DFT results

formula & space group & theory & ρ × λ (worst axis) [×10⁻¹⁶ Ω m²] \\
\hline
Mn2U2C3 & C2/m, No. 12 & r2SCAN & 62.1 \\